Calculated properties

crystalline Ta3Hf/ZrO2 gate stack, with 2 interfacial O atoms per nm²
functional: DFT (r2SCAN)
remark: a learned potential made the glass
vacuum work function of the electrode cleaved from the insulator: 4.475 eV
unrelaxed work of separation: 3.810 J/m2

CoY/HfO2 gate stack
functional: DFT (r2SCAN)
remark: a learned potential made the glass
vacuum work function of the electrode cleaved from the insulator: 3.052 eV
unrelaxed work of separation: 3.294 J/m2

crystalline W3Ru/ZrO2 gate stack, with 4.5 interfacial O atoms per nm²
functional: DFT (r2SCAN)
remark: a learned potential made the glass
vacuum work function of the electrode cleaved from the insulator: 5.557 eV
unrelaxed work of separation: 3.310 J/m2

crystalline CrPd/Al2O3 gate stack, with 7 interfacial O atoms per nm²
functional: DFT (r2SCAN)
remark: a learned potential made the glass
vacuum work function of the electrode cleaved from the insulator: 5.318 eV
unrelaxed work of separation: 2.097 J/m2

crystalline NbRh/HfO2 gate stack, with 7 interfacial O atoms per nm²
functional: DFT (r2SCAN)
remark: a learned potential made the glass
vacuum work function of the electrode cleaved from the insulator: 5.341 eV
unrelaxed work of separation: 3.686 J/m2

crystalline CrW/Al2O3 gate stack
functional: DFT (r2SCAN)
remark: a learned potential made the glass
vacuum work function of the electrode cleaved from the insulator: 4.863 eV
unrelaxed work of separation: 2.434 J/m2

crystalline Hf3ScN4/HfO2 gate stack
functional: DFT (r2SCAN)
remark: a learned potential made the glass
vacuum work function of the electrode cleaved from the insulator: 2.637 eV
unrelaxed work of separation: 2.608 J/m2

crystalline Mo3HfC4 on amorphous HfO2 with 4.5 O/nm² between them
functional: DFT (r2SCAN)
remark: a learned potential made the glass
vacuum work function of the electrode cleaved from the insulator: 5.310 eV